First-principles data

As in place of Ge at the interface of NiGe(001) on Ge(001) (1.03×10¹⁴ per cm²) was studied in r²SCAN (remark: the Fermi level reaches a band edge; an idealized interface; this method failed its lab check), where its electron barrier change due to interface doping, ΦBn(doped) − ΦBn(clean) equals -0.04 eV.
Si(110)/MoSi2(001) heterointerface with N atoms occupying Si sites (incorporated dose: 1.59x10^14 at/cm2) was studied in r²SCAN (remark: another sort of site lies lower; a lone dopant may differ; an idealized interface; this method failed its lab check), where its electron barrier change due to interface doping, ΦBn(doped) − ΦBn(clean) equals 0.05 eV.